DFT results

Q: What does r2SCAN meta-GGA give for a V_As (q = 0) center (site 3 of 7) in Ga4Al4As7Sb in Cm (periodic cell with 32 atoms)?
A: The net spin moment of the cell is 0.917 μB and the largest spin moment on one atom is 0.117 μB.

Q: What does a fit to the RPA's screening (on r²SCAN's bands) give for BeAl2SiN4 in I-42m?
A: The inverse range of the screening is 1.44 Å⁻¹.